{"formula": "ZrVGe", "sg": "P4/nmm", "xc": "PET-MAD-S 1.6 (machine-learned potential)", "maximum zone-centre phonon frequency ω_max of the modelled cell [cm^-1]": 295.9}
{"formula": "rhombohedral ZnCO3(10-14) on a tetragonal K2PtCl4(001) substrate", "xc": "r²SCAN+rVV10 with HSE06 band edges", "ΔE_v (ZnCO3 relative to K2PtCl4) [eV]": -3.89, "ΔE_c (ZnCO3 relative to K2PtCl4) [eV]": -1.12}
{"formula": "AuPtRhY", "sg": "No. 47", "xc": "r2SCAN meta-GGA", "remark": "metallic, and in good metals electrons carry most of the heat", "B/G": 2.36, "longitudinal wave speed c_L [km/s]": 4.27, "shear sound velocity [km/s]": 2.22, "mean acoustic wave velocity [km/s]": 2.48, "Debye temp. [K]": 285, "glass limit of κ_lat [W m-1 K-1]": 0.72}
{"formula": "Ga3Fe10LaC", "sg": "No. 42", "xc": "r2SCAN meta-GGA", "net spin moment [μ_B/atom]": 0.0}
{"formula": "Sc8NiCu2", "sg": "C2/m", "xc": "r2SCAN meta-GGA", "elastic stiffness C44 [GPa]": 49.0, "elastic stiffness C55 [GPa]": 22.4, "elastic stiffness C66 [GPa]": 49.3, "elastic stiffness C15 [GPa]": -0.2, "elastic stiffness C25 [GPa]": -0.9, "elastic stiffness C35 [GPa]": -5.8}
{"formula": "RbFr2AsF6", "sg": "No. 225", "xc": "r²SCAN shifted to the HSE06 gap", "direct absorption onset at α = 10 μm⁻¹ [eV]": 5.94, "linear absorption coefficient (direct transitions, 589 nm) [per μm]": 0.00, "maximum theoretical PV efficiency for a 0.5-micrometer-thick absorber (direct absorption only) [%]": 0.0}
{"formula": "Bi2MgMnO6", "sg": "P21/c", "xc": "r²SCAN+U", "log-log slope of magnetic moment versus volume": 0.44, "bulk modulus [GPa]": 109}
{"formula": "AuAg4Se2", "sg": "No. 9", "xc": "r2SCAN meta-GGA", "silver 4d density of states at the Fermi energy per eV per silver atom": 0.093, "gold 5d density of states at the Fermi energy per eV per gold atom": 0.087, "selenium 4p density of states at the Fermi energy per eV per selenium atom": 0.58}
{"formula": "A-site-ordered perovskite Fe4Cu3LaO12(100) slab", "case": "terminated by half a plane of Fe, with 2 O beneath, from the bulk band edges", "xc": "HSE06 hybrid DFT", "surface electron affinity [eV]": 5.1}
{"formula": "ZnMgLaCa", "sg": "No. 99", "xc": "r2SCAN meta-GGA", "bulk modulus [GPa]": 33}
{"formula": "SnAlAg6", "sg": "No. 123", "xc": "r2SCAN meta-GGA", "electronic density of states N(E_F) with SO coupling [per eV per atom]": 0.29}
{"formula": "C82Si18 glass (density 2.931 g/cm³)", "xc": "r²SCAN+rVV10", "remark": "a learned potential made the glass", "harmonic heat capacity at 100 K [J g⁻¹ K⁻¹]": 0.124, "harmonic heat capacity at 150 K [J g⁻¹ K⁻¹]": 0.272, "harmonic heat capacity at 200 K [J g⁻¹ K⁻¹]": 0.430, "harmonic heat capacity at 250 K [J g⁻¹ K⁻¹]": 0.583, "harmonic heat capacity at room temperature [J g⁻¹ K⁻¹]": 0.724, "harmonic heat capacity at 400 K [J g⁻¹ K⁻¹]": 0.956}
{"formula": "SrP2O6", "sg": "P21/c", "xc": "an optimally tuned hybrid with spin-orbit coupling", "calculated electronic band gap [eV]": 9.8, "experimental value": "SrP2O6 (amorphous): optical gap 6.8 eV (metaphosphate glass, thin sample, edge at 180 nm, VUV transmission edge)"}
{"formula": "SnZn2O4", "sg": "No. 65", "xc": "r2SCAN meta-GGA", "average vibrational frequency of the zinc atoms [cm^-1]": 185, "average vibrational frequency of the tin atoms [cm^-1]": 205, "average vibrational frequency of the oxygen atoms [cm^-1]": 452}
{"formula": "C14H11O4Rb", "sg": "No. 15", "xc": "r²SCAN+rVV10", "elastic stiffness C11 [GPa]": 43.2, "elastic stiffness C12 [GPa]": 4.6, "elastic stiffness C13 [GPa]": 8.8, "elastic stiffness C22 [GPa]": 17.0, "elastic stiffness C23 [GPa]": 9.2, "elastic stiffness C33 [GPa]": 30.9}
{"formula": "Sn2Pd7Y", "sg": "No. 139", "xc": "r2SCAN meta-GGA", "electronic density of states N(E_F) with SO coupling [per eV per atom]": 0.33}
{"formula": "Li3Ni2OsO6", "sg": "C2/m", "xc": "r²SCAN+U", "avg. Bader charge (Li) [e]": 0.91, "avg. Bader charge (Ni) [e]": 1.29, "avg. Bader charge (Os) [e]": 2.28, "avg. Bader charge (O) [e]": -1.26}
{"formula": "Ga2CdMgBa", "sg": "No. 22", "case": "lattice fixed to that of BaMgZnGa2", "xc": "DFT (PBEsol)", "calculated electronic band gap [eV]": 0.0}
{"formula": "AuBaGe3", "sg": "No. 107", "xc": "PBEsol+SOC", "phonon energy at 50% accumulation of the 77 K electrical resistivity [meV]": 11}
{"formula": "PdNi3Zr4", "sg": "No. 25", "xc": "r2SCAN meta-GGA", "electronic density of states at the Fermi level N(E_F) [per eV per atom]": 0.51}
{"formula": "sulvanite NbCu3Se4", "sg": "No. 215", "xc": "r²SCAN, Reuss's bound at 300 K", "r2SCAN-calculated K_Reuss at room temperature [GPa]": 36.4}
{"formula": "LiY2AuO2Te2", "sg": "P-4m2", "case": "+2.4% uniaxial strain along [100]", "xc": "HSE06 hybrid DFT", "unit cell dimension c [Å]": 9.627, "crystallographic density D_x [g/cm³]": 6.977, "mean nearest-neighbour distance [Å]": 2.524, "minimum first-shell coordination distance d_min of Li [Å]": 2.799, "maximum distance from Li to its first-shell neighbors [Å]": 2.877, "average strain perpendicular to the loading direction [%]": -0.663}
{"formula": "Hf2NbMn", "sg": "P4/mmm", "xc": "r2SCAN meta-GGA", "σ_abs/V for a small spherical nanoparticle in water at λ = 400–700 nm [μm²/μm³]": 19, "σ_abs/V for a small spherical nanoparticle in water at λ = 700–1350 nm [μm²/μm³]": 4.5}
{"formula": "hexagonal NbN(10-10)/cubic Cs2ZrCl6(100) interface", "xc": "r²SCAN+rVV10 with HSE06 band edges", "remark": "this method failed a lab check: a barrier's change between two metals on one substrate", "Schottky barrier height for electrons [eV]": 3.65, "Schottky barrier height for holes [eV]": 1.27}
{"formula": "CdLiFrTeSe", "sg": "No. 20", "xc": "PET-MAD-S 1.6+D3(BJ) (machine-learned potential)", "min. optical phonon freq. at Γ (imag. as negative) [cm^-1]": 34.72}
{"formula": "Hf3Ni4Bi2Sb2", "sg": "I-42m", "case": "at 600 K", "xc": "r2SCAN meta-GGA", "size of cubic forces relative to harmonic forces in per cent for classical thermal motion": 19, "four-phonon percentage of the total scattering rate of heat-carrying phonons": 5, "percent of lattice heat conduction due to interband phonon tunneling": 4}
{"formula": "C9H6BrNO", "sg": "No. 14", "xc": "r²SCAN+rVV10", "principal component of the electric field gradient at the oxygen site [×10²¹ V/m²]": 16.9, "O quadrupolar asymmetry parameter η_Q": 0.29, "O quadrupolar coupling magnitude [MHz]": 10.5, "highest O NQR frequency [MHz]": 3.09, "principal component of the electric field gradient at the nitrogen site [×10²¹ V/m²]": 12.0, "N quadrupolar asymmetry parameter η_Q": 0.73}
{"formula": "GaCuRhZr", "sg": "No. 216", "xc": "r2SCAN meta-GGA", "spectral position of the reflectivity minimum [nm]": 620, "reflectance at the local minimum of the reflection spectrum [%]": 36}
{"formula": "Ta2FeNi", "sg": "Amm2", "xc": "r2SCAN meta-GGA", "real part of the dielectric constant at a wavelength of 633 nm": 6.1, "ε″(633 nm)": 27}
{"formula": "PdCo2Mn", "sg": "No. 99", "xc": "DFT (PBEsol)", "average volume per atom [Å3/atom]": 12}
{"formula": "Be4BaLi2O6", "sg": "No. 130", "case": "at a temperature of 300 K", "xc": "r2SCAN meta-GGA", "lattice thermal conductivity [W m-1 K-1]": 4.8, "κ_L (isotopically pure) [W m-1 K-1]": 4.8, "phonon thermal conductivity for a grain size of 100 nm [W m-1 K-1]": 3.7, "lattice thermal diffusivity [mm²/s]": 1.6, "ρc_v [MJ/(m³ K)]": 2.94, "heat-capacity-weighted anharmonic linewidth-to-frequency ratio in percent": 2.1}
{"formula": "CuIrTe2", "sg": "P-3m1", "case": "(0001) surface", "xc": "DFT (PBEsol)", "surface energy [J/m²]": 0.5}